Simulation summary

Sr$_2$SiS$_4$ [Ama2, orthorhombic] | DFT (r2SCAN) | net magnetization 0.00 μB per atom
LiAlS2 [I-42d] | r²SCAN, harmonic | lowest Γ-point optical phonon frequency (r2SCAN, negative if imaginary) 139 cm⁻¹ | highest zone-centre mode frequency from r²SCAN, neglecting LO–TO splitting 441 cm⁻¹ | r2SCAN frequency of the softest cell-doubling mode (imaginary shown as negative) 78 cm⁻¹ | r2SCAN most negative phonon frequency (0 if no imaginary modes) 0 cm⁻¹ | highest phonon frequency calculated with r2SCAN 523 cm⁻¹ | centre of gravity of the r²SCAN vibrational density of states 292 cm⁻¹
SrAgP [P$\bar{6}$2m, hexagonal] | DFT (r2SCAN) | ρ$_{calc}$ 5.61 g cm⁻³ | formation energy with respect to competing phases 71 meV atom⁻¹ | cohesive energy (E$_{coh}$) 3.50 eV/atom | D(E$_F$) 0.00 per eV per atom
Sb$_6$SSe$_4$Te$_4$ [Cm, monoclinic], 2D sheet, number of layers: 1 | r²SCAN+D3(BJ) | cleavage energy 0.33 J/m²